First-principles data

Mg2 Mn3 O8 (P63mc, no. 186) by Boltzmann equation in r2SCAN+U (remark: without scattering by spins) => ratio of the largest to the smallest principal lattice thermal conductivity at room temperature in r2SCAN with a Hubbard U correction 2.27, lattice thermal conductivity along the least conductive direction at room temperature (r2SCAN+U) 10.44 W/(m·K), Tr(κ_ph)/3 at room temperature from the phonon Boltzmann equation at the r2SCAN+U level 19.29 W/(m·K)
Al2 Ir1 Rh1 (P4/mmm, no. 123) by r2SCAN (remark: metallic, and in good metals electrons carry most of the heat) => bulk-to-shear modulus ratio 1.94, longitudinal wave speed c_L 6.01 km s⁻¹, transverse sound velocity 3.32 km s⁻¹, average elastic wave velocity v_m 3.70 km s⁻¹, Debye temp. 465 K, minimum lattice thermal conductivity 1.3 W/(m·K)
Co1 Cu1 Si2 Zr1 (I-4m2, no. 119) by r2SCAN (remark: metallic, and in good metals electrons carry most of the heat) => bulk-to-shear modulus ratio 1.68, longitudinal wave speed c_L 6.84 km s⁻¹, transverse sound velocity 3.94 km s⁻¹, average elastic wave velocity v_m 4.38 km s⁻¹, Debye temp. 543 K, minimum lattice thermal conductivity 1.4 W/(m·K)
AuIn2 (Fm-3m) by BEEF-vdW => formation energy -0.20 eV/atom; vs experimental value: formation enthalpy -18 kcal/mol (298.15 K)